Compound  Space group  Theory  Result
K4(H2P2O7)2·H2O  C2/c  r²SCAN  electron mass (at 15° from the normal to the bc plane) 0.52 m_e; electron mass (at 15° from c) 0.55 m_e; electron mass (along b) 0.56 m_e
monoclinic ordered Mg0.125Zn0.875O  Cm  r²SCAN  electron mass (at 9° from a) 0.23 m_e; electron mass (along b) 0.24 m_e; electron mass (at 9° from the normal to the ab plane) 0.24 m_e
orthorhombic AlOCl  Pmmn  r2SCAN+rVV10  electron mass (along a) 0.35 m_e; electron mass (along c) 0.41 m_e; electron mass (along b) 0.46 m_e
orthorhombic Cs2KInAs2  Ibam  r2SCAN+rVV10  electron mass (along c) 0.18 m_e; electron mass (along a) 0.18 m_e; electron mass (along b) 0.23 m_e
CuAu-ordered CuAlSe2  P-4m2  r2SCAN+rVV10  electron mass (in the ab plane) 0.20 m_e; electron mass (along c) 0.32 m_e
monoclinic RaIrCl6  C2/c  r2SCAN+rVV10  electron mass (at 6° from the normal to the bc plane) 14 m_e; electron mass (along b) 20 m_e
EuB2O4Cl  P-1  r²SCAN  electron mass (at 14° from [01−1]) 28 m_e; electron mass (at 20° from [110]) 38 m_e; electron mass (at 18° from the normal to the bc plane) 44 m_e
monoclinic NdCrO4Cl  C2/m  r²SCAN  electron mass (at 19° from c) 2.0 m_e; electron mass (at 19° from the normal to the bc plane) 2.9 m_e; electron mass (along b) 3.9 m_e
C16H14N2OS2  C2  r2SCAN+rVV10  electron mass (at 6° from the normal to the ab plane) 5.4 m_e; electron mass (at 6° from a) 22 m_e; electron mass (along b) 42 m_e
monoclinic PuMoF6  C2/m  r2SCAN+U  electron mass (along b) 20 m_e; electron mass (at 5° from a) 20 m_e
monoclinic CaCoTeO6  C2  r2SCAN+U  electron mass (at 19° from the normal to the bc plane) 16 m_e; electron mass (along b) 18 m_e; electron mass (at 19° from c) 40 m_e
triclinic BaNiScSe3  P-1  r2SCAN+rVV10  electron mass (along a) 1.7 m_e; electron mass (at 15° from the normal to the ac plane) 4.0 m_e; electron mass (at 15° from c) 5.8 m_e
monoclinic NaTlBaO3  C2/c  r²SCAN  electron mass (along b) 0.36 m_e; electron mass (at 17° from c) 0.40 m_e; electron mass (at 17° from the normal to the bc plane) 0.45 m_e
BaZrTeO6  P-31c  r²SCAN  electron mass (in the ab plane) 0.59 m_e; electron mass (along c) 3.7 m_e
Sr2CaBr6  P42/mnm  r2SCAN+rVV10  electron mass (in the ab plane) 0.42 m_e; electron mass (along c) 0.33 m_e
Cu3O2(BO3)  P21/c  r²SCAN  electron mass (at 32° from [101]) 0.55 m_e; electron mass (along b) 0.90 m_e; electron mass (at 21° from [10−1]) 32 m_e
monoclinic Sr2WMoO6  P2_1/c  r2SCAN+U  electron mass (at 4° from the normal to the ab plane) 1.7 m_e; electron mass (along b) 5.2 m_e; electron mass (at 4° from a) 5.8 m_e
Ba2GaSe4  P21/c  r2SCAN+rVV10  electron mass (along b) 0.26 m_e; electron mass (at 13° from [10−1]) 4.7 m_e; electron mass (at 12° from [101]) 6.6 m_e
triclinic C6H6N4O2  P-1  r2SCAN+rVV10  electron mass (at 6° from a) 1.6 m_e; electron mass (at 16° from c) 3.7 m_e; electron mass (at 3° from the normal to the ac plane) 32 m_e
tetragonal Ag5(PO4)Se  P4/nmm  r²SCAN  electron mass (in the ab plane) 0.29 m_e; electron mass (along c) 0.34 m_e
hexagonal PbAs2O6  P6_3/mcm  r²SCAN  electron mass (in the ab plane) 0.37 m_e; electron mass (along c) 0.43 m_e
triclinic VOF2  P1  r2SCAN+U  electron mass (at 14° from [1−10]) 7.5 m_e; electron mass (at 13° from the normal to the ab plane) 12 m_e
monoclinic Li4MgGe2S7  Cc  r²SCAN  electron mass (at 16° from a) 1.2 m_e; electron mass (along b) 1.8 m_e; electron mass (at 16° from the normal to the ab plane) 2.6 m_e
monoclinic Sr4Cu2O7  P2_1/c  r²SCAN  electron mass (along b) 2.1 m_e; electron mass (at 6° from the normal to the bc plane) 3.1 m_e; electron mass (at 6° from c) 5.4 m_e
tetragonal Sr8Sb5Br  I-4  r2SCAN+rVV10  electron mass (in the ab plane) 0.92 m_e; electron mass (along c) 0.19 m_e
trigonal KSrAsCl6  P312  r2SCAN+rVV10  electron mass (in the ab plane) 2.4 m_e; electron mass (along c) 1.2 m_e
Zn4MnSe5  P3m1  r²SCAN  electron mass (in the ab plane) 0.16 m_e; electron mass (along c) 0.23 m_e
monoclinic YbYGe2O7  C2  r²SCAN  electron mass (at 11° from the normal to the ab plane) 26 m_e; electron mass (along b) 43 m_e
tetragonal BiAlSCl4  I-4  r2SCAN+rVV10  electron mass (in the ab plane) 2.2 m_e; electron mass (along c) 15 m_e
rhombohedral ZnInAsTe  R3m  r2SCAN+rVV10  electron mass (in the ab plane) 0.058 m_e; electron mass (along c) 0.075 m_e
orthorhombic K3RuO3  Cmcm  r²SCAN  electron mass (along c) 13 m_e; electron mass (along a) 28 m_e
AlS  C2/m  r2SCAN+rVV10  electron mass (along b) 0.45 m_e; electron mass (at 10° from a) 0.55 m_e; electron mass (at 10° from the normal to the ab plane) 1.1 m_e